Simulation summary

Q: What does r2SCAN+rVV10 give for Nb3MgS6 (P6_3/mcm)?
A: The unit cell volume is 372.2 Å³, the number of formula units Z is 2 and the volume per atom is 18.61 Å³.

Q: What does r²SCAN give for SnYSrSb3 (P3m1)?
A: The unit cell volume is 585.0 Å³ and the number of formula units Z is 3.

Q: What does r2SCAN+D3(BJ) give for ordered Al0.25In0.75Se (P1)?
A: The unit cell volume (8 atoms) is 226.5 Å³.

Q: What does MACE-MPA-0 (machine-learned potential) give for Ru2PO5 (I4_1/amd)?
A: The unit cell volume is 373.3 Å³, the number of atoms in the cell is 32 and the volume per atom is 11.67 Å³.

Task: estimate the HSE06+D3 result for SnHf2S2Se4 (P3m1).
Answer: unit cell volume 224.1 Å³, number of atoms in the cell 9 and volume per atom 24.90 Å³

Q: What does r²SCAN give for W2Ce2Si2C (C2/m)?
A: The unit cell volume is 261.7 Å³ and the number of atoms in the cell is 14.

Task: estimate the r²SCAN result for CaMgAl (P-62m).
Answer: unit cell volume (Z = 3) 231.7 Å³

Task: estimate the SevenNet-0 (machine-learned potential) result for trigonal iridium ditelluride.
Answer: unit cell volume (Z = 1) 75.24 Å³

Task: estimate the GGA-PBEsol result for CdZnMgS2Se (Cc).
Answer: unit cell volume 554.6 Å³ and number of atoms in the cell 24

Q: What does vdW-DF2 give for TiTa4Mo (F-43m)?
A: The unit cell volume is 472.7 Å³ and the number of atoms in the cell is 24.

Task: estimate the GGA-PBEsol result for AlYIn2N4 (Pm).
Answer: unit cell volume 116.2 Å³ and number of formula units Z 1

Q: What does r²SCAN give for CuB5Se4 (I-4)?
A: The unit cell volume (Z = 2) is 275.6 Å³.

Task: estimate the r²SCAN result for Hg4Se3Te (R3m).
Answer: unit cell volume (hexagonal axes) 747.2 Å³ and number of atoms in the cell 24

Task: estimate the PBEsol+D3 result for Zn2CaSSe2 (I-4m2).
Answer: unit cell volume 294.5 Å³, number of atoms in the cell 12 and volume per atom 24.54 Å³

Q: What does r²SCAN give for Fe3Hf2Si (P6_3/mmc)?
A: The unit cell volume is 169.9 Å³ and the number of atoms in the cell is 12.

Task: estimate the r²SCAN result for IrCuO2 (P2/m).
Answer: unit cell volume (Z = 4) 182.1 Å³

Task: estimate the GGA-PBEsol result for beryllium monosulfide (P4_2/mnm).
Answer: unit cell volume (Z = 4) 118.5 Å³ and volume per atom 14.82 Å³

Task: estimate the WC result for SnRhZrNa (F-43m).
Answer: unit cell volume 287.0 Å³ and number of formula units Z 4

Task: estimate the MACE-MPA-0 (machine-learned potential) result for Ir4RuY5 (P4/mmm).
Answer: unit cell volume (Z = 1) 202.5 Å³ and volume per atom 20.25 Å³

Task: estimate the r²SCAN result for GaIn2Ag3Pd3Pt3 (Cmm2).
Answer: unit cell volume (24 atoms) 391.3 Å³ and volume per atom 16.30 Å³

Q: What does LDA give for MgHg6Se6Te (R3m)?
A: The unit cell volume (hexagonal axes) is 1206 Å³, the number of formula units Z is 3 and the volume per atom is 28.71 Å³.

Task: estimate the GGA-PBEsol result for BiCuCs2Br6 (P4/mmm).
Answer: unit cell volume 336.2 Å³, number of formula units Z 1 and volume per atom 33.62 Å³

Q: What does r²SCAN give for ordered Sc0.125Ga0.875N (Cm)?
A: The unit cell volume is 375.7 Å³ and the number of atoms in the cell is 32.